CaHe2ZrF6 in Fm-3m | PET-MAD-S 1.6 (machine-learned potential) | unit-cell volume (Z = 4) 634.1 Å³ | volume per atom 15.85 Å³
Hf2ZrTaN4 (hafnium zirconium tantalum nitride) in Cmmm | PET-OMat-S (machine-learned potential) | conventional cell volume 184.2 Å³ | number of formula units Z 2
HfTaAl4 intermetallic in P63mc | r²SCAN | volume of the conventional unit cell 195.1 Å³ | number of formula units Z 2
tetragonal perovskite SrSnO3 | HSE | unit cell volume (20 atoms) 264.7 Å³
VN (vanadium nitride) in I4/mmm | r²SCANh | unit cell volume (Z = 2) 36.52 Å³ | volume per atom 9.130 Å³
Sc3Al2GaN6 (scandium aluminum gallium nitride) in Pmm2 | MACE-MPA-0 (machine-learned potential) | unit-cell volume 123.1 Å³ | number of atoms in the cell 12
BaSbO2(OH)3 in P1 | r²SCAN+rVV10 | cell volume V (10 atoms) 106.7 Å³
Ta2Te (tantalum telluride) in P4/nmm | r²SCAN+rVV10 | volume of the conventional unit cell 129.2 Å³ | number of formula units Z 2
KY(SeO4)2 in C2/m | r²SCAN | cell volume V (Z = 2) 417.1 Å³
TlLaIn4I4Br4 in I-4 | r²SCAN | volume of the conventional unit cell (28 atoms) 1040 Å³
Ba2IrCuAl4 intermetallic in Amm2 | GGA-PBEsol | cell volume 371.3 Å³ | number of formula units Z 2
Mg3NiSi3 (magnesium nickel silicide) in C2/m | r²SCAN | conventional cell volume (Z = 4) 463.7 Å³
CuNi2O4 in Fd-3m | GGA-PBE | unit cell volume 552.6 Å³ | number of atoms in the cell 56 | volume per atom 9.867 Å³
orthorhombic CsPbBr3 in Pnma | HSE | cell volume (20 atoms) 791.8 Å³ | volume per atom 39.59 Å³
Cr2GeO6 in Pnma | r²SCAN | unit-cell volume 376.9 Å³ | number of formula units Z 4
Ca2[B3O3(OH)6](OH)·3H2O in P-1 | r²SCAN | conventional cell volume (Z = 2) 492.9 Å³